DFT results

tetragonal Ta2MnCo9 in P4/mmm, no. 123 by DFT (r2SCAN) => ΔE_hull 110 meV/atom, cohesive energy 5.16 eV atom⁻¹, DOS at E_F 0.71 per eV per atom, band-structure Sommerfeld coefficient γ_band 20.2 mJ/(mol K²), mass per unit volume 11.04 g/cm^3, heat of formation with spin-orbit effects included -0.023 eV atom⁻¹